Simulation summary

Task: estimate the DFT-r2SCAN result for RuNi3Y2Ge4 (P-4m2).
Answer: Y-site Vzz -1.16 ×10²¹ V/m², Y-site field-gradient asymmetry parameter 0.89, Ru-site Vzz -2.06 ×10²¹ V/m², Ru-site field-gradient asymmetry parameter 0.00, abs(CQ) for Ru 22.9 MHz and highest pure quadrupole resonance frequency of ruthenium 6.88 MHz

Task: estimate the DFT-r2SCAN result for Ir2ScB2 (I4/mmm).
Answer: Sc-site Vzz -5.73 ×10²¹ V/m², Sc-site field-gradient asymmetry parameter 0.00, abs(CQ) for Sc 30.5 MHz, highest pure quadrupole resonance frequency of scandium 6.53 MHz and B-site field-gradient asymmetry parameter 0.00